{"compound": "Mg2PtPd", "space_group": "Cmmm", "method": "PET-MAD-S 1.6 (machine-learned potential)", "lowest optical phonon frequency at Γ (imaginary shown as negative) [cm⁻¹]": 61.44}
{"compound": "SrUNbO6", "space_group": "P-31c", "method": "HSE06 hybrid DFT", "theoretical minimum vertical gap between the valence and conduction bands [eV]": 3.37}